Simulation summary

Compound, Space group, Method, Remark, Result
Ag₂HgSiO₄, No. 42, HSE06 hybrid DFT, -, unit-cell volume (Z = 4) 467.5 Å³
bismuth ruthenium oxide Bi₅Ru₂O₁₂, No. 12, r2SCAN meta-GGA, -, unit-cell volume 548.0 Å³; number of atoms in the cell 38; volume per atom 14.42 Å³
MgCd2IrO6, P21/c, HSE06 hybrid DFT, -, unit-cell volume (20 atoms) 226.0 Å³
zinc telluride ZnTe, -, DFT (PBE), -, unit-cell volume (8 atoms) 236.5 Å³
ε-HfH₂, No. 139, DFT (PBEsol), -, unit-cell volume 50.63 Å³; number of formula units Z 2
titanium niobium carbide Ti₃NbC₄, No. 215, SevenNet-l3i5 (machine-learned potential), -, unit-cell volume 108.1 Å³; number of atoms in the cell 8
beryllium tungsten molybdenum nitride Be₃WMo₂N₆, No. 185, r2SCAN meta-GGA, -, unit-cell volume 211.4 Å³; number of formula units Z 2; volume per atom 8.810 Å³
tetragonal PbTiO₃, No. 99, DFT (PBEsol), doubtful: it relaxed to a cell whose proportions differ from the given one's by over 8%, unit-cell volume (5 atoms) 63.55 Å³
titanium vanadium carbide Ti₂VC₃, No. 139, MACE-MPA-0 (machine-learned potential), -, unit-cell volume (12 atoms) 117.4 Å³; volume per atom 9.781 Å³
Sc4CSeS2, P-1, r2SCAN meta-GGA, -, unit-cell volume (16 atoms) 274.1 Å³; volume per atom 17.13 Å³
Co5Zn3, Cmmm, r2SCAN meta-GGA, -, unit-cell volume (16 atoms) 188.3 Å³
Si4GeC3, P-43m, DFT-LDA, -, unit-cell volume (8 atoms) 99.87 Å³; volume per atom 12.48 Å³
bismuth niobium oxide BiNbO₅, No. 2, r2SCAN meta-GGA, -, unit-cell volume 178.6 Å³; number of atoms in the cell 14
In₂GeI₄, No. 12, MACE-MPA-0 (machine-learned potential), -, unit-cell volume 571.4 Å³; number of atoms in the cell 14
Ti5Mn4Cu, P4/mmm, MACE-MPA-0 (machine-learned potential), -, unit-cell volume 134.3 Å³; number of atoms in the cell 10; volume per atom 13.43 Å³
A15 Ta₃Au, -, DFT-LDA, -, unit-cell volume (8 atoms) 136.0 Å³